F1 Mg1 Sb1 Sr1(102) surface in #129, MgF termination above Sb, from the bulk band edges
functional: r2SCAN meta-GGA
E_vac − E_CBM: 2.47 eV

Ag2 Ge1 Te4 Zn1(110) surface in #82, Te termination above AgZn, from the bulk band edges
functional: HSE06 hybrid DFT
E_vac − E_CBM: 5.12 eV

calcium pyroniobate(110) surface in #12, film 5.5 angstroms in thickness
functional: DFT (PBEsol)
E_vac − E_CBM: 2.97 eV

Se8 Sn1 Ti2 Zr1, nanosheet
functional: mTASK
E_vac − E_CBM: 5.37 eV